Computed values

Hg4Zn4S5Se3 in No. 8 by PBEsol => cell volume V 748.3 Å³, number of formula units Z 2
LaBO3 in No. 15 by r2SCAN => conventional cell volume (60 atoms) 756.0 Å³, volume per atom 12.60 Å³
BiSbTe3 in No. 11 by LDA => unit-cell volume 323.6 Å³, number of formula units Z 2
La5MgIn6 in No. 71 by r2SCAN => unit-cell volume 707.5 Å³, number of atoms in the cell 24, volume per atom 29.48 Å³
Li2BiAsF12 in No. 2 by PBEsol => unit cell volume (Z = 1) 203.2 Å³
ZrCl2 in No. 42 by r2SCAN+D3(BJ) => conventional cell volume 260.2 Å³, number of formula units Z 4
LiMn3I8 in R-3m by r2SCAN+rVV10 => volume of the conventional unit cell (hexagonal axes, 36 atoms) 1176 Å³
chalcopyrite LiInS2 by PBE => unit cell volume 373.9 Å³, number of formula units Z 4
Rb2AlGaSe3S in No. 1 by WC => conventional cell volume 245.2 Å³, number of formula units Z 1, volume per atom 30.66 Å³
Mg2NiP2 in No. 11 by r2SCAN+rVV10 => unit cell volume (Z = 2) 170.6 Å³
V3Be in No. 223 by r2SCAN => unit cell volume (8 atoms) 97.92 Å³
Cs2Ni2As2O7 in Imm2 by PBE+U => unit cell volume (26 atoms) 527.8 Å³
Pd8Au2In in No. 12 by r2SCAN => unit cell volume (Z = 2) 346.3 Å³
SrBiSb in No. 63 by r2SCAN+rVV10 => unit cell volume 386.6 Å³, number of atoms in the cell 12
CaPtGa6 in No. 123 by MACE-MPA-0 (machine-learned potential) => conventional cell volume (8 atoms) 157.6 Å³
La4Ga2N in I4/mmm by HSE06 => unit cell volume (14 atoms) 394.7 Å³
ordered PbCdS1.5Te0.5 in No. 8 by PBEsol => unit cell volume (16 atoms) 395.1 Å³, volume per atom 24.69 Å³
YBa2Cu3O7 in No. 47 by PBEsol => unit cell volume 168.4 Å³, number of atoms in the cell 13
Li3H3I2ClBr3 in No. 8 by LDA => unit cell volume (Z = 2) 517.4 Å³
ScBS2O in Cc by r2SCAN => conventional cell volume (20 atoms) 297.1 Å³
CuPt2O4 in No. 88 by r2SCAN+U => unit cell volume 320.0 Å³, number of atoms in the cell 28
Li2TaNbO6 in No. 146 by revPBE => unit cell volume (hexagonal axes) 334.6 Å³, number of formula units Z 3, volume per atom 11.15 Å³
In2GaSb2As in No. 44 by LDA => unit-cell volume (12 atoms) 359.6 Å³, volume per atom 29.96 Å³
scheelite-type ScVO4 in No. 88 by HSE06 => conventional cell volume 250.4 Å³, number of formula units Z 4
Hg2XeF6 in Cmce by r2SCAN => cell volume (Z = 4) 629.3 Å³
KMoCl6 in R-3 by vdW-DF => unit-cell volume (hexagonal axes) 684.9 Å³, number of formula units Z 3
KCr7O12 in No. 148 by r2SCAN => volume of the conventional unit cell (hexagonal axes) 585.6 Å³, number of atoms in the cell 60
V5Ir in Cmmm by HSE03+SOC => cell volume (Z = 2) 156.3 Å³
La3Y in Pm-3m by r2SCAN+rVV10 => unit cell volume (4 atoms) 141.2 Å³
Ag2InN2I in No. 119 by PBEsol => unit cell volume 206.8 Å³, number of formula units Z 2
GePb2SiC3Sn in No. 1 by PET-OMAD-S (machine-learned potential) => conventional cell volume (Z = 1) 143.3 Å³
Ba2IrZnO6 in No. 225 by r2SCAN (remark: not the ground state) => unit cell volume 530.6 Å³, number of atoms in the cell 40